## LaCoO3 (#62)
r2SCAN+U results
volume of the unit cell (20 atoms): 230.4 Å³
volume per atom: 11.52 Å³

## BaMg2AgAu (#107)
vdW-DF results
volume of the unit cell (10 atoms): 275.6 Å³

## La3TeS2 (#164)
PET-OMat-S (machine-learned potential) results
volume of the unit cell: 168.4 Å³
number of formula units Z: 1

## Sr2PtNiO6 (R-3)
MACE-MPA-0 (machine-learned potential) results
volume of the unit cell (hexagonal axes): 382.9 Å³
number of atoms in the cell: 30

## fcc Ni
PBEsol results
volume of the unit cell (4 atoms): 41.70 Å³

## AgAuInBS4 (#82)
HSE06 results
volume of the unit cell: 320.9 Å³
number of formula units Z: 2
volume per atom: 20.05 Å³

## In6Te5S (#8)
r2SCAN+D3(BJ) results
volume of the unit cell: 831.4 Å³
number of formula units Z: 2

## Sc2Ir2GaAl3 (#8)
r2SCAN results
volume of the unit cell: 273.6 Å³
number of formula units Z: 2
volume per atom: 17.10 Å³

## YSc2N3 (#164)
r2SCAN results
volume of the unit cell (6 atoms): 74.70 Å³

## InTiTe2 (#166)
r2SCAN+rVV10 results
volume of the unit cell (hexagonal axes, Z = 3): 330.2 Å³

## Li2PbGeS4 (#121)
PET-OMat-S (machine-learned potential) results
volume of the unit cell: 341.8 Å³
number of atoms in the cell: 16
volume per atom: 21.36 Å³

## MgTiAs2O8 (Cmm2)
r2SCAN results
volume of the unit cell (Z = 2): 232.3 Å³